At the r2SCAN+rVV10 level, Rb3LiPa2S6 (C2/m) shows a Bader partial charge averaged over Rb sites of 0.80 e, a Bader partial charge averaged over Li sites of 0.92 e, a Bader partial charge averaged over Pa sites of 2.24 e and a Bader partial charge averaged over S sites of -1.30 e.